{"compound": "amorphous Zr37La31Al25Nb7 oxide", "method": "r2SCAN+rVV10", "remark": "a learned potential made the glass", "electronic contribution to the dielectric constant": 4.10, "ε_static": 20.2}
{"compound": "InAg6Mg2", "space_group": "No. 136", "method": "DFT (PBEsol)", "density [g/cm³]": 8.54, "energy above the convex hull of competing phases [meV per atom]": 8, "N(E_F) [per eV per atom]": 0.29}